- Mo1 O6 Ta1 Zn2 in No. 11: r2SCAN+U 3d orbital population per Zn atom (occupied states) 9.9, centroid of the occupied Zn 3d PDOS (E_VBM = 0) -5.89 eV, 5d orbital population per Ta atom (occupied states) 2.4, centroid of the occupied Ta 5d PDOS (E_VBM = 0) -5.33 eV, 4d orbital population per Mo atom (occupied states) 4.1, centroid of the occupied Mo 4d PDOS (E_VBM = 0) -2.56 eV
- Ca1 Lu2 O4 in No. 63: r²SCAN max. polar LO freq. 628 cm^-1
- Co6OF11 in Cm: r2SCAN+U bulk-to-shear modulus ratio 3.85, longitudinal speed of sound 5.88 km s⁻¹, sound velocity vT (shear mode) 2.58 km s⁻¹, average sound speed v_avg 2.91 km s⁻¹, Debye temperature 385 K, κ_min 1.2 W/m-K
- Ga1 La1 Pt1 Y1 in No. 38: r²SCAN main component Vzz of the EFG tensor at La 6.51 ×10²¹ V/m², La-site field-gradient asymmetry parameter 0.29, magnitude of the La quadrupole coupling constant 32.4 MHz, maximum lanthanum nuclear quadrupole resonance (NQR) frequency 6.89 MHz, main component Vzz of the EFG tensor at Y 2.30 ×10²¹ V/m², Y-site field-gradient asymmetry parameter 0.64
- K1 O4 Os1 in No. 88: r2SCAN shifted to the HSE06 gap ordinary index no at 589 nm (E ⊥ c) 1.90, refractive index along the c axis at 589 nm 2.04
- Im-3m Ta(110) on Cmcm Ta3N5(001): r2SCAN+rVV10 minimum interfacial distance 2.01 Å, interface dipole potential 1.86 eV
- LiPbScO4 in Imma: HSE06 calculated minimum vertical gap between the valence and conduction bands 2.58 eV, calculated Eg^SOC 2.59 eV, calculated lowest direct energy gap with spin–orbit effects 2.59 eV
- C3 Mg2 in No. 12, migration of the Mg vacancy, ion charge: 2, path: the easiest: r2SCAN on a learned potential's paths migration barrier 0.97 eV
- B1 Cu2 Ga1 Se4 in No. 82: HSE06 calculated minimum vertical gap between the valence and conduction bands 2.11 eV
- P1 S3 Sb1 in No. 31: r2SCAN+D4 (remark: doubtful: it includes the strain energy of another functional's geometry) ΔHf -0.18 eV per atom
- Al1 Cu2 Ga4 In1 La2 in No. 25: r²SCAN bulk modulus B 84 GPa
- Na2MgSiO4 in Pc, at 300 K: r²SCAN median MFP of heat-carrying phonons 47 nm, median group velocity of heat-carrying phonons 3.7 km s⁻¹, κ-weighted median phonon relaxation time 11 ps
- Nb2 Ru3 Ti1 in No. 123, (110) surface plane, 10.7 Å slab: HSE06 near-Fermi-level density of states (DOS, window half-width ≈ 0.2 eV) 0.550 states/eV per atom
- Fe1 O6 Sb1 Ti1 in No. 102, at 600 kelvin: r2SCAN+U 3rd-order/2nd-order force ratio in percent for thermal displacements with classical statistics 20, 100 × τ_4ph⁻¹/τ_total⁻¹ for heat-carrying modes 7, Wigner coherence term as a percentage of total κL 14
- Cl8 Li1 Nb3 in No. 64: r²SCAN electron DOS mass mde 21 m₀, 300 K effective density of conduction-band states NC 2.5e+21 cm⁻³, energy separation to the next conduction band 0.00 eV, mh 1.7 m₀, valence-band density-of-states effective mass 1.5 m₀, effective density of states in the valence band at 300 K 4.7e+19 cm⁻³
- B2 Ba1 Se4 in No. 66, Ba self-interstitial, growth conditions most conducive to defect formation: r2SCAN+rVV10 with HSE06 band edges (remark: further charges may be stable) formation energy E_f of the defect with charge +2 for a Fermi level at the top of the valence band 1.06 eV, formation energy E_f of the defect with charge +1 for a Fermi level at the top of the valence band 2.66 eV
- Mo1 S2 Te2 Ti1 in No. 156: HSE06+D3(BJ) min. optical phonon freq. at Γ (imag. as negative) 35.88 cm^-1
- C1 Si1 Ti2 in No. 194, N at infinite dilution: r²SCAN E_sol(N_C) -2.87 eV, solution energy of N on the C site at saturation 0.13 eV, ΔV per N-for-C substitution -2.1 Å3
- Mn1 Rh14 Zn1 in No. 38: r²SCAN Mn 3d PDOS at EF (states/eV/Mn atom) 0.45, Rh 4d PDOS at EF (states/eV/Rh atom) 1.26, Zn 3d PDOS at EF (states/eV/Zn atom) 0.024
- B2 ZrCo: r²SCAN average self-force constant of Zr 155 N/m, average self-force constant of Co 93 N/m
- Ca3 Sb3 Sm1 in No. 9: r2SCAN+rVV10 shifted to the HSE06 gap (remark: 4f levels left out) calculated E_onset − Eg 0.32 eV, direct absorption onset at α = 10 μm⁻¹ 1.55 eV, 589 nm absorption coefficient due to k-conserving transitions 33 per μm, limiting efficiency of a 0.5-micrometre-thick solar cell based on the direct absorption spectrum 21.5 %
- S1 Se5 V1 Zr2 in No. 8: LDA (remark: doubtful: it includes the strain energy of another functional's geometry) ΔHf -1.10 eV per atom
- Nd7 Pt3 in No. 186: r²SCAN (remark: metallic, and in good metals electrons carry most of the heat) bulk-to-shear modulus ratio 3.34, longitudinal speed of sound 2.91 km s⁻¹, sound velocity vT (shear mode) 1.35 km s⁻¹, average sound speed v_avg 1.52 km s⁻¹, Debye temperature 147 K, κ_min 0.33 W/m-K
- orthorhombic LaCrO3: r2SCAN+U shifted to the HSE06 gap direct absorption onset at α = 1 μm⁻¹ 4.62 eV, calculated E_onset − Eg 0.22 eV, direct absorption onset at α = 10 μm⁻¹ 5.22 eV, 589 nm absorption coefficient due to k-conserving transitions 0.00 per μm, limiting efficiency of a 0.5-micrometre-thick solar cell based on the direct absorption spectrum 0.0 %
- Hf3 N1 Zr1 in No. 6: r²SCAN magnetic moment 0.00 μB per atom
- Ga1 P1 Zr2 in No. 63: r²SCAN bulk modulus B 129 GPa
- La1 O4 Sb1 in No. 14: HSE06 calculated minimum vertical gap between the valence and conduction bands 5.00 eV
- Fm-3m SrCl2(110) on Fd-3m ZnAl2S4(110): r2SCAN+rVV10 interfacial work of separation 0.502 J m-2, minimum interfacial distance 2.38 Å, interface dipole potential -1.59 eV
- TbNbO4 in C2/c: r²SCAN Fröhlich α (holes) 3.79, polaron binding energy for holes 266 meV, polaron mass for holes 6.6 m₀, average ħω_LO 66 meV
- Li1 O6 Si2 Ti1 in No. 15: r2SCAN+U 3d orbital population per Ti atom (occupied states) 2.1, centroid of the occupied Ti 3d PDOS (E_VBM = 0) -3.36 eV, 3p orbital population per Si atom (occupied states) 0.9, centroid of the occupied Si 3p PDOS (E_VBM = 0) -7.13 eV, 2p orbital population per O atom (occupied states) 5.2, centroid of the occupied O 2p PDOS (E_VBM = 0) -5.33 eV
- Ge2 In2 La2 O1 in No. 139: r²SCAN ΔHf -0.94 eV per atom
- Ag2 Ge1 S3 in No. 44, n-type conduction: r2SCAN with spin–orbit coupling (remark: The undoped crystal's own electrons and holes change the coefficient by 10 μV/K or more up to 10¹⁸ per cm³ at 300 K, up to 10¹⁹ at 600 K and up to 10¹⁹ at 900 K, and the second set's often at heavier doping and lower temperature too. Those values hang on the gap, and on giving electrons and holes the same relaxation time. r2SCAN usually makes a gap too narrow. HSE06 gives these bands a gap of 0.80 eV) maximum S²σ/τ at 300 K for abs(S) ≥ 100 μV/K 1.6 ×10¹⁰ W/(m K² s), maximum S²σ/τ at 600 K for abs(S) ≥ 100 μV/K 25 ×10¹⁰ W/(m K² s)